First-principles data

[r2SCAN+rVV10] C13H8F2N4S in C2/c: ⟨q_Bader⟩(C) = 0.19 e, ⟨q_Bader⟩(H) = 0.11 e, ⟨q_Bader⟩(N) = -0.45 e, ⟨q_Bader⟩(S) = -0.11 e, ⟨q_Bader⟩(F) = -0.69 e
[r2SCAN+rVV10] TlTaI6 in C2/c: ⟨q_Bader⟩(Tl) = 0.65 e, ⟨q_Bader⟩(Ta) = 1.91 e, ⟨q_Bader⟩(I) = -0.43 e